| Compound | Space group | Functional | Result |
|---|---|---|---|
| tetragonal B1 Ga2 Lu1 Ru2 | P4/mmm | r²SCAN | heat of formation -0.6 eV atom⁻¹ |
| BaNiO3 (10-10) [P6_3/mmc]/Al4C3 (0001) [R-3m] stack | - | r2SCAN+rVV10 | ideal work of separation 0.71 J m-2; shortest interatomic distance across the interface 1.90 Å; interface dipole potential -1.11 eV |
| rhombohedral cobalt(II) selenide | R3m | PBEsol | shear modulus 70 GPa; Young's modulus 178 GPa |
| orthorhombic In4 La1 Sr1 | Imm2 | r²SCAN | Re(ε) at 633 nm -2.3; imaginary part of the dielectric function at 633 nm 23 |